With r²SCAN, we obtain for trigonal Tl<sub>3</sub>AcOs<sub>2</sub>O<sub>9</sub> (P-3m1, no. 164) a 5f-projected electron count per Ac site in the occupied bands of 0.6, a mean energy of the filled actinium 5f states measured from the Fermi level of -3.86 eV, a 5d-projected electron count per Os site in the occupied bands of 5.1, a mean energy of the filled osmium 5d states measured from the Fermi level of -5.28 eV, a 2p-projected electron count per O site in the occupied bands of 4.7 and a mean energy of the filled oxygen 2p states measured from the Fermi level of -3.95 eV. With r²SCAN+rVV10, we obtain for tetragonal InSn<sub>2</sub>Se<sub>4</sub> (I-42d, no. 122) a 5s-projected electron count per In site in the occupied bands of 1.0, a mean energy of the filled indium 5s states measured from the Fermi level of -6.47 eV, a 5p-projected electron count per In site in the occupied bands of 1.5, a 5s-projected electron count per Sn site in the occupied bands of 1.7, a mean energy of the filled tin 5s states measured from the Fermi level of -6.17 eV and a 5p-projected electron count per Sn site in the occupied bands of 1.8. With r²SCAN+U, we obtain for monoclinic NiNbO<sub>4</sub> (C2/m, no. 12) a 3d-projected electron count per Ni site in the occupied bands of 8.0, a mean energy of the filled nickel 3d states measured from the Fermi level of -3.58 eV, a 4d-projected electron count per Nb site in the occupied bands of 2.5, a mean energy of the filled niobium 4d states measured from the Fermi level of -4.12 eV, a 2p-projected electron count per O site in the occupied bands of 4.9 and a mean energy of the filled oxygen 2p states measured from the Fermi level of -3.17 eV. Calculations on tetragonal CuZnTe<sub>2</sub> (I-42d, no. 122) with r²SCAN+rVV10 yield a 5p-projected electron count per Te site in the occupied bands of 4.8 and a mean energy of the filled tellurium 5p states measured from the Fermi level of -2.62 eV. With r²SCAN+rVV10, we obtain for tetragonal BaCdBi<sub>2</sub> (I4/mmm, no. 139) a 5p-projected electron count per Ba site in the occupied bands of 6.0, a mean energy of the filled barium 5p states measured from the Fermi level of -13.76 eV, a 4d-projected electron count per Cd site in the occupied bands of 10, a mean energy of the filled cadmium 4d states measured from the Fermi level of -9.28 eV, a 6s-projected electron count per Bi site in the occupied bands of 1.9 and a mean energy of the filled bismuth 6s states measured from the Fermi level of -10.60 eV. With r²SCAN, we obtain for orthorhombic Sc<sub>3</sub>Au<sub>2</sub>In<sub>2</sub> (Cmmm, no. 65) a 5p-projected electron count per In site in the occupied bands of 2.6 and a mean energy of the filled indium 5p states measured from the Fermi level of -2.51 eV. Calculations on tetragonal ZrNb<sub>2</sub>Al<sub>4</sub> (I4/mmm, no. 139) with r²SCAN yield a 4d-projected electron count per Zr site in the occupied bands of 3.0, a mean energy of the filled zirconium 4d states measured from the Fermi level of -1.75 eV, a 4d-projected electron count per Nb site in the occupied bands of 4.4, a mean energy of the filled niobium 4d states measured from the Fermi level of -2.16 eV, a 3p-projected electron count per Al site in the occupied bands of 2.2 and a mean energy of the filled aluminum 3p states measured from the Fermi level of -3.03 eV. Calculations on C12H12Br4CuN2 (P-1) with r²SCAN+rVV10 yield a 2p-projected electron count per C site in the occupied bands of 2.8, a VBM-referenced center of mass of the occupied C 2p partial DOS of -5.61 eV, a 4p-projected electron count per Br site in the occupied bands of 5.3 and a VBM-referenced center of mass of the occupied Br 4p partial DOS of -2.14 eV. With r²SCAN, we obtain for tetragonal Eu<sub>2</sub>ZnAl<sub>7</sub> (P4mm, no. 99) a 5d-projected electron count per Eu site in the occupied bands of 1.9, a mean energy of the filled europium 5d states measured from the Fermi level of -2.79 eV, a 4f-projected electron count per Eu site in the occupied bands of 6.8, a mean energy of the filled europium 4f states measured from the Fermi level of -0.49 eV, a 3d-projected electron count per Zn site in the occupied bands of 9.9 and a mean energy of the filled zinc 3d states measured from the Fermi level of -7.85 eV. With r²SCAN, we obtain for TlHP2O7 (P21/c) a 3p-projected electron count per P site in the occupied bands of 1.1, a VBM-referenced center of mass of the occupied P 3p partial DOS of -5.26 eV, a 2p-projected electron count per O site in the occupied bands of 5.0 and a VBM-referenced center of mass of the occupied O 2p partial DOS of -2.74 eV. Calculations on monoclinic Pd<sub>6</sub>Cu<sub>2</sub>Zn (C2/m, no. 12) with r²SCAN yield a 4d-projected electron count per Pd site in the occupied bands of 9.4, a mean energy of the filled palladium 4d states measured from the Fermi level of -2.56 eV, a 3d-projected electron count per Cu site in the occupied bands of 9.8, a mean energy of the filled copper 3d states measured from the Fermi level of -2.06 eV, a 3d-projected electron count per Zn site in the occupied bands of 10 and a mean energy of the filled zinc 3d states measured from the Fermi level of -6.95 eV. With r²SCAN, we obtain for tetragonal TaV<sub>5</sub>Sn<sub>2</sub> (P-4m2, no. 115) a 5p-projected electron count per Sn site in the occupied bands of 3.2 and a mean energy of the filled tin 5p states measured from the Fermi level of -3.44 eV. With r²SCAN+rVV10, we obtain for monoclinic Rb<sub>3</sub>TiBr<sub>7</sub> (Cm, no. 8) a 4p-projected electron count per Rb site in the occupied bands of 6.0, a VBM-referenced center of mass of the occupied Rb 4p partial DOS of -9.48 eV, a 3d-projected electron count per Ti site in the occupied bands of 2.5, a 4p-projected electron count per Br site in the occupied bands of 5.5 and a VBM-referenced center of mass of the occupied Br 4p partial DOS of -1.43 eV. Calculations on TaCo2Zn (Fm-3m) with r²SCAN yield a 5d-projected electron count per Ta site in the occupied bands of 4.3, a mean energy of the filled tantalum 5d states measured from the Fermi level of -3.11 eV, a 3d-projected electron count per Co site in the occupied bands of 7.9, a mean energy of the filled cobalt 3d states measured from the Fermi level of -2.55 eV, a 3d-projected electron count per Zn site in the occupied bands of 9.9 and a mean energy of the filled zinc 3d states measured from the Fermi level of -7.44 eV. With r²SCAN+rVV10, we obtain for La5Si2P2 (Cmce) a 5d-projected electron count per La site in the occupied bands of 2.1, a 4f-projected electron count per La site in the occupied bands of 0.2, a mean energy of the filled lanthanum 4f states measured from the Fermi level of -1.78 eV, a 3p-projected electron count per Si site in the occupied bands of 2.9, a mean energy of the filled silicon 3p states measured from the Fermi level of -2.03 eV and a 3p-projected electron count per P site in the occupied bands of 3.8. Calculations on orthorhombic ZrTiRu (Cmcm, no. 63) with r²SCAN yield a 4d-projected electron count per Zr site in the occupied bands of 3.0, a mean energy of the filled zirconium 4d states measured from the Fermi level of -2.42 eV, a 3d-projected electron count per Ti site in the occupied bands of 2.9, a mean energy of the filled titanium 3d states measured from the Fermi level of -1.49 eV, a 4d-projected electron count per Ru site in the occupied bands of 7.4 and a mean energy of the filled ruthenium 4d states measured from the Fermi level of -2.73 eV. With r²SCAN+rVV10, we obtain for rhombohedral RbYPo<sub>2</sub> (R-3m, no. 166) a 4p-projected electron count per Rb site in the occupied bands of 6.0, a VBM-referenced center of mass of the occupied Rb 4p partial DOS of -11.46 eV, a 4d-projected electron count per Y site in the occupied bands of 1.8, a VBM-referenced center of mass of the occupied Y 4d partial DOS of -2.10 eV, a 6p-projected electron count per Po site in the occupied bands of 4.8 and a VBM-referenced center of mass of the occupied Po 6p partial DOS of -1.77 eV. With r²SCAN, we obtain for WRu4Al3 (I4/mmm) a 5d-projected electron count per W site in the occupied bands of 4.5, a mean energy of the filled tungsten 5d states measured from the Fermi level of -3.74 eV, a 4d-projected electron count per Ru site in the occupied bands of 7.5, a mean energy of the filled ruthenium 4d states measured from the Fermi level of -2.57 eV, a 3p-projected electron count per Al site in the occupied bands of 2.1 and a mean energy of the filled aluminum 3p states measured from the Fermi level of -3.81 eV. Calculations on CsV4Se8O24Cl (I4) with r²SCAN+U yield a 3p-projected electron count per Cl site in the occupied bands of 5.6, a VBM-referenced center of mass of the occupied Cl 3p partial DOS of -1.63 eV, a 2p-projected electron count per O site in the occupied bands of 4.7 and a VBM-referenced center of mass of the occupied O 2p partial DOS of -3.81 eV. Calculations on trigonal CaZrPt<sub>2</sub>Ga<sub>2</sub> (P-3m1, no. 164) with r²SCAN yield a 4d-projected electron count per Zr site in the occupied bands of 3.0, a mean energy of the filled zirconium 4d states measured from the Fermi level of -2.81 eV, a 5d-projected electron count per Pt site in the occupied bands of 9.0, a mean energy of the filled platinum 5d states measured from the Fermi level of -3.50 eV, a 4s-projected electron count per Ga site in the occupied bands of 1.3 and a mean energy of the filled gallium 4s states measured from the Fermi level of -6.60 eV. Calculations on rhombohedral Ti<sub>4</sub>Ru (R-3m, no. 166) with r²SCAN yield a 3d-projected electron count per Ti site in the occupied bands of 2.9, a mean energy of the filled titanium 3d states measured from the Fermi level of -1.56 eV, a 4d-projected electron count per Ru site in the occupied bands of 7.4 and a mean energy of the filled ruthenium 4d states measured from the Fermi level of -2.77 eV. With r²SCAN+U, we obtain for tetragonal BiU<sub>3</sub>O<sub>4</sub> (P4/mmm, no. 123) a 5f-projected electron count per U site in the occupied bands of 2.9, a mean energy of the filled uranium 5f states measured from the Fermi level of -1.33 eV, a 2p-projected electron count per O site in the occupied bands of 4.7 and a mean energy of the filled oxygen 2p states measured from the Fermi level of -5.50 eV. Calculations on monoclinic C<sub>8</sub>H<sub>2</sub>O<sub>4</sub>Cl<sub>4</sub> (P2<sub>1</sub>/c, no. 14) with r²SCAN+rVV10 yield a 2p-projected electron count per C site in the occupied bands of 2.2, a VBM-referenced center of mass of the occupied C 2p partial DOS of -5.50 eV, a 1s-projected electron count per H site in the occupied bands of 0.4, a VBM-referenced center of mass of the occupied H 1s partial DOS of -8.73 eV, a 2p-projected electron count per O site in the occupied bands of 4.6 and a VBM-referenced center of mass of the occupied O 2p partial DOS of -4.34 eV. With r²SCAN+rVV10, we obtain for tetragonal LaYAu<sub>2</sub>Bi<sub>4</sub> (P4mm, no. 99) a 5d-projected electron count per Au site in the occupied bands of 9.7, a mean energy of the filled gold 5d states measured from the Fermi level of -4.75 eV, a 6s-projected electron count per Bi site in the occupied bands of 1.8, a mean energy of the filled bismuth 6s states measured from the Fermi level of -11.05 eV, a 6p-projected electron count per Bi site in the occupied bands of 3.4 and a mean energy of the filled bismuth 6p states measured from the Fermi level of -2.81 eV.